Simulation summary

formula  symmetry  method  result  lab value
C₂H₄N₂O₂  P2₁/c, No. 14  r²SCAN+rVV10 shifted to the HSE06 gap  RI (long-wavelength limit) 1.85; high-frequency dielectric constant 3.43; refractive index at 589 nm 1.96; birefringence Δn at long wavelengths 0.642; optical birefringence at 589 nm 0.816; Abbe's number 9.3  -
BaGeO₈V₂  P3̄, No. 147  r²SCAN shifted to the HSE06 gap  RI (long-wavelength limit) 1.96; high-frequency dielectric constant 3.85; refractive index at 589 nm 2.01; birefringence Δn at long wavelengths 0.040; optical birefringence at 589 nm 0.041; Abbe's number 28  -
C5H5N5O5  C2/c  r²SCAN+rVV10 shifted to the HSE06 gap  RI (long-wavelength limit) 2.05; high-frequency dielectric constant 4.20; refractive index at 589 nm 2.30; birefringence Δn at long wavelengths 0.872; optical birefringence at 589 nm 1.224; threshold energy for direct absorption of 1 per micrometer 2.33 eV  -
Cl₆NaTlU  P3̄1c, No. 163  r²SCAN+U shifted to the HSE06 gap  RI (long-wavelength limit) 1.71; high-frequency dielectric constant 2.94; refractive index at 589 nm 1.75; birefringence Δn at long wavelengths 0.003; optical birefringence at 589 nm 0.003; Abbe's number 30  -
O₁₃P₂Pb₈  C2/m, No. 12  r²SCAN+rVV10 shifted to the HSE06 gap  RI (long-wavelength limit) 2.22; high-frequency dielectric constant 4.94; refractive index at 589 nm 2.32; birefringence Δn at long wavelengths 0.035; optical birefringence at 589 nm 0.044; Abbe's number 16  -
Br₆CaNa₂Pb  R3, No. 146  r²SCAN+rVV10 shifted to the HSE06 gap  RI (long-wavelength limit) 1.88; high-frequency dielectric constant 3.52; refractive index at 589 nm 1.93; birefringence Δn at long wavelengths 0.013; optical birefringence at 589 nm 0.014; Abbe's number 22  -
Cl₄CoCs₂  Pnma, No. 62  r²SCAN+U+rVV10 shifted to the HSE06 gap  RI (long-wavelength limit) 1.66; high-frequency dielectric constant 2.75; refractive index at 589 nm 1.68; birefringence Δn at long wavelengths 0.011; optical birefringence at 589 nm 0.012; Abbe's number 43  refractive index 1.584 (greatest principal value)
C₁₄H₁₈CuN₄O₁₄  P1̄, No. 2  r²SCAN+rVV10 shifted to the HSE06 gap  RI (long-wavelength limit) 1.63; high-frequency dielectric constant 2.65; refractive index at 589 nm 1.65; birefringence Δn at long wavelengths 0.263; optical birefringence at 589 nm 0.280; Abbe's number 48  -
Ag₂GdO₄Tm  P3̄m1, No. 164  r²SCAN shifted to the HSE06 gap  RI (long-wavelength limit) 2.10; high-frequency dielectric constant 4.40; refractive index at 589 nm 2.17; birefringence Δn at long wavelengths 0.072; optical birefringence at 589 nm 0.094; Abbe's number 20  -
Cd₂MgSe₃  Imm2, No. 44  r²SCAN+rVV10 shifted to the HSE06 gap  RI (long-wavelength limit) 2.33; high-frequency dielectric constant 5.43; refractive index at 589 nm 2.56; birefringence Δn at long wavelengths 0.003; optical birefringence at 589 nm 0.035; threshold energy for direct absorption of 1 per micrometer 2.22 eV  -
K₂PaPbS₄  P2/m, No. 10  r²SCAN+rVV10 shifted to the HSE06 gap  RI (long-wavelength limit) 2.22; high-frequency dielectric constant 4.94; refractive index at 589 nm 2.33; birefringence Δn at long wavelengths 0.191; optical birefringence at 589 nm 0.229; threshold energy for direct absorption of 1 per micrometer 2.69 eV  -
CdC₄O₄·2H₂O  P2₁/c, No. 14  r²SCAN+rVV10 shifted to the HSE06 gap  RI (long-wavelength limit) 1.82; high-frequency dielectric constant 3.31; refractive index at 589 nm 1.88; birefringence Δn at long wavelengths 0.415; optical birefringence at 589 nm 0.473; Abbe's number 19  -
C₉H₁₁N₃S₂  P1̄, No. 2  r²SCAN+rVV10 shifted to the HSE06 gap  RI (long-wavelength limit) 1.94; high-frequency dielectric constant 3.76; refractive index at 589 nm 2.06; birefringence Δn at long wavelengths 0.667; optical birefringence at 589 nm 0.868; threshold energy for direct absorption of 1 per micrometer 3.25 eV  -
Ba2PoI2  P-3m1  r²SCAN shifted to the HSE06 gap+SOC  RI (long-wavelength limit) 2.12; high-frequency dielectric constant 4.51; refractive index at 589 nm 2.27; birefringence Δn at long wavelengths 0.050; optical birefringence at 589 nm 0.081; threshold energy for direct absorption of 1 per micrometer 2.94 eV  -
TcAlGe  I4mm  r²SCAN shifted to the HSE06 gap  RI (long-wavelength limit) 4.12; high-frequency dielectric constant 17.0; refractive index at 589 nm 4.82; birefringence Δn at long wavelengths 0.233; optical birefringence at 589 nm 0.473; threshold energy for direct absorption of 1 per micrometer 1.73 eV  -
BiInSe₃  Cmc2₁, No. 36  r²SCAN+rVV10 shifted to the HSE06 gap  RI (long-wavelength limit) 3.31; high-frequency dielectric constant 11.0; refractive index at 589 nm 4.20; birefringence Δn at long wavelengths 0.121; optical birefringence at 589 nm 0.247; threshold energy for direct absorption of 1 per micrometer 1.91 eV  -
AcAsSeSr  R3m, No. 160  r²SCAN+rVV10 shifted to the HSE06 gap  RI (long-wavelength limit) 2.68; high-frequency dielectric constant 7.21; refractive index at 589 nm 3.19; birefringence Δn at long wavelengths 0.081; optical birefringence at 589 nm 0.023; threshold energy for direct absorption of 1 per micrometer 1.76 eV  -
BLaO₁₂S₃  C2/c, No. 15  r²SCAN shifted to the HSE06 gap  RI (long-wavelength limit) 1.57; high-frequency dielectric constant 2.47; refractive index at 589 nm 1.58; birefringence Δn at long wavelengths 0.023; optical birefringence at 589 nm 0.024; Abbe's number 88  -
SSeSn₃Te  P2₁/m, No. 11  r²SCAN+rVV10 shifted to the HSE06 gap  RI (long-wavelength limit) 3.90; high-frequency dielectric constant 15.2; refractive index at 589 nm 5.16; birefringence Δn at long wavelengths 0.535; optical birefringence at 589 nm 1.219; threshold energy for direct absorption of 1 per micrometer 1.19 eV  -
Na2PaSb2Se6  C2/m  r²SCAN+rVV10 shifted to the HSE06 gap  RI (long-wavelength limit) 2.87; high-frequency dielectric constant 8.24; refractive index at 589 nm 3.20; birefringence Δn at long wavelengths 0.413; optical birefringence at 589 nm 0.605; threshold energy for direct absorption of 1 per micrometer 1.75 eV  -
C₁₂H₁₂Br₂N₄O₃  P2₁, No. 4  r²SCAN+rVV10 shifted to the HSE06 gap  RI (long-wavelength limit) 1.75; high-frequency dielectric constant 3.06; refractive index at 589 nm 1.78; birefringence Δn at long wavelengths 0.141; optical birefringence at 589 nm 0.167; Abbe's number 27  -
BaCu2F8  C2  r²SCAN shifted to the HSE06 gap  RI (long-wavelength limit) 1.73; high-frequency dielectric constant 2.98; refractive index at 589 nm 1.81; birefringence Δn at long wavelengths 0.120; optical birefringence at 589 nm 0.164; Abbe's number 9.4  -
AsCrS  Pca2₁, No. 29  r²SCAN shifted to the HSE06 gap  RI (long-wavelength limit) 3.50; high-frequency dielectric constant 12.3; refractive index at 589 nm 4.35; birefringence Δn at long wavelengths 0.027; optical birefringence at 589 nm 0.042; threshold energy for direct absorption of 1 per micrometer 2.23 eV  -
N₁₂Rb₂Zn  Pca2₁, No. 29  r²SCAN shifted to the HSE06 gap  RI (long-wavelength limit) 1.77; high-frequency dielectric constant 3.13; refractive index at 589 nm 1.81; birefringence Δn at long wavelengths 0.409; optical birefringence at 589 nm 0.446; Abbe's number 26  -